Computed values

TmV3O9 (C2/c); r2SCAN; volume of the unit cell (52 atoms) 925.1 Å³
CaCd(SeCN)4 (P-1, triclinic); r2SCAN; volume of the unit cell (14 atoms) 312.1 Å³; volume per atom 22.29 Å³
Hg4TeS3 (Pmn21, orthorhombic); r²SCANh; volume of the unit cell 446.7 Å³; number of formula units Z 2
NbZn2 (Fd-3m, cubic); PBE; volume of the unit cell 363.7 Å³; number of formula units Z 8; volume per atom 15.16 Å³
SrPtGeSi2 (Fmm2, orthorhombic); r2SCAN; volume of the unit cell 384.9 Å³; number of atoms in the cell 20; volume per atom 19.24 Å³
InGaAl2P3As (Cm, monoclinic); GFN1-xTB (tight binding); volume of the unit cell 363.5 Å³; number of formula units Z 2
Sr2AgO2I (R-3m, rhombohedral); LDA; volume of the unit cell (hexagonal axes, Z = 3) 416.5 Å³; volume per atom 23.14 Å³
Ti5Mg4 (I4/mmm, tetragonal); PBEsol; volume of the unit cell 333.6 Å³; number of atoms in the cell 18
TaNb3C2N2 (R-3m, rhombohedral); PBE; volume of the unit cell (hexagonal axes) 264.6 Å³; number of formula units Z 3
CoSnF6 (R-3, rhombohedral); PET-OMat-S (machine-learned potential); volume of the unit cell (hexagonal axes, 24 atoms) 347.7 Å³
Ba3AcS4 (Cmmm, orthorhombic); r²SCAN+rVV10; volume of the unit cell 498.2 Å³; number of formula units Z 2
tetragonal lead monoxide; LDA; volume of the unit cell (4 atoms) 75.18 Å³
WV2Si6 (C222, orthorhombic); mBEEF; volume of the unit cell 227.4 Å³; number of formula units Z 2; volume per atom 12.63 Å³
Sr2PdPt3Bi4 (P-4m2, tetragonal); r²SCAN+rVV10; volume of the unit cell (Z = 1) 252.6 Å³
CuAu-ordered Ga2PAs (P-4m2); GFN1-xTB (tight binding); volume of the unit cell (4 atoms) 92.71 Å³
Ca4Bi3 (I-43d); r²SCAN+rVV10; volume of the unit cell 882.8 Å³; number of formula units Z 4
ZrTi3O8 (C222, orthorhombic); LDA+U; volume of the unit cell 289.6 Å³; number of formula units Z 2
Al5P2AsSb2 (Imm2, orthorhombic); PET-OMAD-S (machine-learned potential); volume of the unit cell 482.3 Å³; number of formula units Z 2; volume per atom 24.12 Å³
NbRu4Al3 (P4/mmm); HISS; volume of the unit cell 108.9 Å³; number of formula units Z 1; volume per atom 13.61 Å³
silver bismuth selenide (P4/mmm, tetragonal); PBEsol; volume of the unit cell (Z = 1) 96.26 Å³; volume per atom 24.07 Å³
Cs3Nb2AsSe11 (Cc); r2SCAN; volume of the unit cell 2245 Å³; number of formula units Z 4; volume per atom 33.01 Å³
LaAuSb (P-6m2, hexagonal); r²SCAN+rVV10; volume of the unit cell 161.2 Å³; number of formula units Z 2
BaLaCu2Ge2 (P-3m1, trigonal); PBEsol; volume of the unit cell (6 atoms) 139.0 Å³; volume per atom 23.17 Å³
Li2PbGeS4 (I-42m, tetragonal); r2SCAN; volume of the unit cell (16 atoms) 334.9 Å³